Calculated properties

Within DFT (r2SCAN), NpPaMg2O8 [Cmmm] is found to have a unit-cell volume (Z = 2) of 305.0 Å³ and a volume per atom of 12.71 Å³.
CsCl-type RuZr was studied in DFT (r2SCAN), where its cell volume V equals 34.64 Å³ and its number of atoms in the cell equals 2.
Within DFT (PBE), KClO4 [I-42m] is found to have a unit cell volume of 220.7 Å³, a number of formula units Z of 2 and a volume per atom of 18.39 Å³.
Zr2MoAu [P4/mmm] was studied in AM05, where its unit cell volume (Z = 1) equals 74.33 Å³.
Within MS0, Zn3HgSeTe3 [Amm2] is found to have a unit cell volume (16 atoms) of 452.2 Å³.
V2ZrHfC3N [P2/m] was studied in hybrid DFT (HSE06), where its unit cell volume (Z = 2) equals 167.2 Å³.
MgPb4S5 [I4] was studied in PET-MAD-S 1.6 (machine-learned potential), where its cell volume V equals 505.0 Å³, its number of atoms in the cell equals 20 and its volume per atom equals 25.25 Å³.
Within PBEsol+SOC, Pd4Ge [P4/nbm] is found to have a unit cell volume of 153.0 Å³ and a number of atoms in the cell of 10.
Within PET-OMAD-S+D3(BJ) (machine-learned potential), MoWSe3Te [Pmn21] is found to have a cell volume of 238.1 Å³, a number of formula units Z of 2 and a volume per atom of 19.84 Å³.
Within DFT (r2SCAN), Ti2Ta2AlC3 [P63/mmc] is found to have a unit cell volume (Z = 2) of 200.3 Å³.
Within PET-OMat-S (machine-learned potential), AlInSb2 [P-4m2] is found to have a unit-cell volume of 132.8 Å³, a number of formula units Z of 1 and a volume per atom of 33.20 Å³.
Within optB88-vdW, 3R-MoTe2 is found to have a cell volume (hexagonal axes) of 245.2 Å³, a number of formula units Z of 3 and a volume per atom of 27.24 Å³.
ZrSSe [P3m1] was studied in r²SCAN+rVV10, where its unit cell volume (Z = 1) equals 72.80 Å³.
Zr2HfC3 [P-3m1] was studied in PET-OMat-S (machine-learned potential), where its unit cell volume equals 77.27 Å³, its number of formula units Z equals 1 and its volume per atom equals 12.88 Å³.
Within vdW-DF3-opt2, defect chalcopyrite In2CdTe4 [I-4] is found to have a unit cell volume (Z = 2) of 493.6 Å³.
Within r²SCAN+rVV10, Al2InCl8 [C2/m] is found to have a conventional cell volume of 605.9 Å³ and a number of atoms in the cell of 22.
K2TaNbO6 [P4/mmm] was studied in DFT (r2SCAN), where its volume of the conventional unit cell equals 129.2 Å³ and its number of atoms in the cell equals 10.
Hf2ZrTiN4 [Cmmm] was studied in DFT (PBE), where its cell volume equals 179.4 Å³, its number of atoms in the cell equals 16 and its volume per atom equals 11.21 Å³.
Within r²SCAN+rVV10, Zr2Te3F2 [P21] is found to have a volume of the unit cell (Z = 8) of 1434 Å³.
Within rVV10, Sn2S2SeTe [P3m1] is found to have a unit-cell volume (6 atoms) of 160.0 Å³.
AlB3N4 [P-43m] was studied in PET-OMAD-S (machine-learned potential), where its unit cell volume equals 55.73 Å³ and its number of atoms in the cell equals 8.
Within PET-OMat-S (machine-learned potential), AlMo4W2Ti [R3m] is found to have a conventional cell volume (hexagonal axes) of 754.9 Å³, a number of formula units Z of 6 and a volume per atom of 15.73 Å³.
PdPt2In3 [Cmmm] was studied in r²SCAN+rVV10, where its cell volume equals 242.0 Å³ and its number of formula units Z equals 2.
Within vdW-DF2, AlZn3Li2 [R-3m] is found to have a unit cell volume (hexagonal axes, Z = 3) of 321.5 Å³.
Within DFT (PBEsol), InCuSc2 [P4/mmm] is found to have a unit cell volume of 76.48 Å³ and a number of formula units Z of 1.
In3ZrMg2 [P4/mmm] was studied in DFT (r2SCAN), where its unit cell volume (6 atoms) equals 133.6 Å³ and its volume per atom equals 22.27 Å³.
Within DFT (r2SCAN), galena (PbS) [Fm-3m] is found to have a unit cell volume of 213.2 Å³, a number of formula units Z of 4 and a volume per atom of 26.65 Å³.
Y4CdSe7 [Cm] was studied in DFT (LDA), where its cell volume V (24 atoms) equals 577.9 Å³.
LiMoP [F-43m] was studied in DFT (r2SCAN), where its volume of the unit cell (Z = 4) equals 177.0 Å³.
Within PET-OMat-S (machine-learned potential), Ni3Ge [I4/mmm] is found to have a unit cell volume of 91.05 Å³ and a number of atoms in the cell of 8.
Within DFT (r2SCAN), Ag3Au5 [Cmmm] is found to have a conventional cell volume of 278.2 Å³ and a number of atoms in the cell of 16.
Si2GeSn [Cm] was studied in GFN1-xTB (tight binding), where its unit cell volume (24 atoms) equals 590.0 Å³ and its volume per atom equals 24.58 Å³.